1. NbAlC (P4/nmm): SevenNet-0 (machine-learned potential) unit cell volume (Z = 2) 77.47 Å³
2. SnZnO2 (P3m1, no. 156): PBEsol unit cell volume (Z = 3) 177.3 Å³
3. Zn3SnHg2S6 (P1, no. 1): HSE06 unit cell volume (Z = 1) 284.8 Å³
4. α-thallium: PBE+D3(BJ) unit cell volume 59.19 Å³, number of atoms in the cell 2
5. La3Pd3Sn2 (Cmcm, no. 63): r2SCAN unit cell volume (Z = 4) 803.8 Å³
6. NbW (Fd-3m, no. 227): PBEsol unit cell volume (Z = 8) 262.8 Å³
7. La3Si2 (P4/mbm, no. 127): PBE unit cell volume 279.6 Å³, number of atoms in the cell 10, volume per atom 27.96 Å³
8. LiCoTe2 (R-3m, no. 166): PBEsol unit cell volume (hexagonal axes) 247.1 Å³, number of formula units Z 3
9. CsCuC2 (P4/mmm): HSE06 unit cell volume 115.9 Å³, number of atoms in the cell 4
10. HgGa4P4Te (R3m, no. 160): PET-MAD-S 1.6 (machine-learned potential) unit cell volume (hexagonal axes, Z = 3) 677.5 Å³
11. TlIrOsO6 (Imma, no. 74): r2SCAN unit cell volume (36 atoms) 509.0 Å³, volume per atom 14.14 Å³
12. copper(I) thiocyanate (CuSCN) (Pbca, no. 61): r2SCAN+rVV10 unit cell volume 505.3 Å³, number of formula units Z 8, volume per atom 15.79 Å³
13. Ra3Rh2H12 (P-3m1, no. 164): r2SCAN unit cell volume (Z = 1) 248.4 Å³
14. InGaBr3 (Pc, no. 7): r2SCANh unit cell volume 716.0 Å³, number of atoms in the cell 20
15. La2Ni (C2/m): r2SCAN (remark: doubtful: it relaxed to a cell whose proportions differ from the given one's by over 8%) unit cell volume (12 atoms) 336.9 Å³
16. bismuth nickelate (BiNiO3) (R3c, no. 161): r2SCAN unit cell volume (hexagonal axes, Z = 6) 338.1 Å³
17. Hf3TiO8 (Pm-3m, no. 221): r2SCAN+D3(BJ) unit cell volume 122.8 Å³, number of formula units Z 1
18. hcp Dy (P63/mmc): r2SCAN unit cell volume 64.80 Å³, number of atoms in the cell 2, volume per atom 32.40 Å³
19. HfVCrGa4 (I-4m2): r2SCAN unit cell volume (Z = 2) 216.0 Å³
20. MgSn2Te3 (P-3m1, no. 164): r2SCAN unit cell volume (Z = 1) 183.1 Å³
21. MoTi (Pm-3m, no. 221): LDA unit cell volume (2 atoms) 29.66 Å³, volume per atom 14.83 Å³
22. La3Sc2InN6 (P3m1, no. 156): PBE unit cell volume (Z = 1) 182.9 Å³
23. ScB12 (Fm-3m): PBE unit cell volume 406.6 Å³, number of atoms in the cell 52
24. CsAgCl2 (P-3m1, no. 164): PBEsol unit cell volume 112.3 Å³, number of formula units Z 1
25. K2Pb2Ge2O9 (Cmcm, no. 63): r2SCAN unit cell volume (60 atoms) 938.4 Å³, volume per atom 15.64 Å³
26. LiGa (Fd-3m, no. 227): AM05 unit cell volume 236.9 Å³, number of formula units Z 8
27. Be4TeSe3 (P-43m, no. 215): PET-OMat-S (machine-learned potential) unit cell volume 149.3 Å³, number of formula units Z 1, volume per atom 18.67 Å³
28. HfSi2C3 (Imm2, no. 44): HSE06 unit cell volume 144.0 Å³, number of formula units Z 2
29. B2 osmium monosilicide: revPBE unit cell volume (2 atoms) 26.02 Å³, volume per atom 13.01 Å³
30. Sc4PtNi3 (R-3m, no. 166): PBEsol unit cell volume (hexagonal axes, 24 atoms) 378.7 Å³, volume per atom 15.78 Å³
31. NiAg2Au8 (C2/m, no. 12): r2SCAN unit cell volume (22 atoms) 370.9 Å³
32. wurtzite gallium arsenide: PBEsol unit cell volume (4 atoms) 92.07 Å³, volume per atom 23.02 Å³